{"formula": "SrMnTi(PO₄)₃", "sg": "Cc, monoclinic", "xc": "HSE06", "magnitude of the largest Mn magnetic moment within atomic spheres [Bohr magnetons]": 3.29}
{"formula": "Hf24Ge15Bi", "sg": "Imm2", "xc": "r2SCAN", "theoretical bandgap [eV]": 0.00}
{"formula": "Mg2Hg4S4TeSe", "sg": "Cm", "xc": "PET-OMat-S (machine-learned potential)", "θ_D from elastic constants [K]": 174.6}
{"formula": "Co2N", "sg": "Cmmm", "xc": "r2SCAN", "ε″ (interband, 0.5 eV)": 59, "ε″ (interband, 0.75 eV)": 50, "ε″ (interband, 1 eV)": 41, "ε″ (interband, 1.25 eV)": 41, "ε″ (interband, 1.5 eV)": 38, "ε″ (interband, 2 eV)": 29}
{"formula": "Sr₂MgAu₃Al₄ intermetallic", "sg": "P4̄m2, tetragonal", "xc": "r2SCAN", "C11 [GPa]": 113, "C12 [GPa]": 38.3, "C13 [GPa]": 60.6, "C33 [GPa]": 107, "C44 [GPa]": 37.5, "C66 [GPa]": 27.4}
{"formula": "Si4CGe3", "sg": "P3m1", "xc": "r2SCAN+rVV10", "density of states N(E) averaged over approximately E_F ± 0.2 eV [states/eV per atom]": 0.104}
{"formula": "Y₅GeAs₄", "sg": "I4/m, tetragonal", "xc": "r2SCAN", "ω_p [eV]": 2.82, "root mean square (RMS) electron velocity on the Fermi surface [×10⁵ m/s]": 4.48, "product of electrical resistivity ρ and carrier mean free path λ [×10⁻¹⁶ Ω m²]": 31.0, "lowest free-carrier plasma energy [eV]": 2.58, "ħω_p (max) [eV]": 3.26, "ρ × λ (best axis) [×10⁻¹⁶ Ω m²]": 22.8}
{"formula": "AgBiW2O8", "sg": "C2/m", "case": "Ag migration by the interstitial mechanism, charge: 1, path: the easiest", "xc": "r2SCAN on a learned potential's paths", "migration energy barrier [eV]": 1.78}
{"formula": "CuScTe₂ (copper scandium telluride)", "sg": "C2/m, monoclinic", "xc": "r2SCAN+rVV10 shifted to the HSE06 gap", "long-wavelength limit of the optical refractive index n_∞": 3.55, "ion-clamped dielectric constant": 12.6, "589 nm refractive index": 4.08, "double refraction at long wavelengths": 0.085, "589 nm birefringence": 0.884, "direct absorption onset at α = 1 μm⁻¹ [eV]": 1.26}
{"formula": "UPd₅Al₂ intermetallic", "sg": "I4/mmm, tetragonal", "case": "Sn replacing Al (Sn(Al)), with 25% tin", "xc": "HSE06", "density of states N(E) averaged over approximately E_F ± 0.4 eV [states/eV per atom]": 0.218, "degree of spin polarisation around E_F [%]": 14.03, "total spin magnetic moment of the cell [Bohr magnetons]": 4.16, "largest single-site spin moment (m_max) [Bohr magnetons]": 1.928}
{"formula": "SrGaAlSe4", "sg": "P4/nbm", "xc": "PBEsol", "stiffness matrix element C13 [GPa]": 17.38, "stiffness matrix element C33 [GPa]": 93.11, "stiffness matrix element C44 [GPa]": 19.96, "Poisson's ratio (Hill)": 0.245, "longitudinal sound velocity v_l (polycrystalline) [km/s]": 3.659, "polycrystalline transverse sound velocity [km/s]": 2.126}
{"formula": "ScTaSbO₆", "sg": "P4₂nm, tetragonal", "xc": "r2SCAN", "Sc 3d PDOS at E_F (states/eV/Sc atom)": 0.086, "Ta 5d PDOS at E_F (states/eV/Ta atom)": 0.29, "Sb 5s PDOS at E_F (states/eV/Sb atom)": 0.46, "Sb 5p PDOS at E_F (states/eV/Sb atom)": 0.018, "O 2p PDOS at E_F (states/eV/O atom)": 0.072}
{"formula": "TlBa₂DyS₅ (thallium barium dysprosium sulfide)", "sg": "Cmc2₁, orthorhombic", "xc": "HSE06", "remark": "4f levels left out", "theoretical E_g^dir [eV]": 1.69, "theoretical E_g (with SOC) [eV]": 1.66, "theoretical direct band gap with SOC [eV]": 1.66}
{"formula": "NaAlPoTe", "sg": "Ima2, orthorhombic", "xc": "PET-MAD-S 1.6 (machine-learned potential)", "G_H [GPa]": 8.91, "Hill Young's modulus E_H [GPa]": 23.66, "maximum zone-centre phonon frequency ω_max of the modelled cell [cm-1]": 338.8, "E_mix (ref. NaAlPo₂ and NaAlTe₂, both I4/mcm) [meV/atom]": 7.252, "Poisson's ratio (Hill)": 0.327, "longitudinal sound velocity v_l (polycrystalline) [km/s]": 2.576}
{"formula": "Rb2Ni(SO4)2·6H2O", "sg": "P21/c", "xc": "r2SCAN+U", "Rb 4p orbital occupancy per atom": 6.0, "band center ε_4p − E_VBM of occupied Rb states [eV]": -8.43, "Ni 3d orbital occupancy per atom": 8.2, "band center ε_3d − E_VBM of occupied Ni states [eV]": -1.80, "H 1s orbital occupancy per atom": 0.4, "band center ε_1s − E_VBM of occupied H states [eV]": -7.11}
{"formula": "PtAgRu₆ intermetallic", "sg": "P2/m, monoclinic", "case": "in the unit cell of CoAgRu₆", "xc": "AM05", "theoretical bandgap [eV]": 0.00}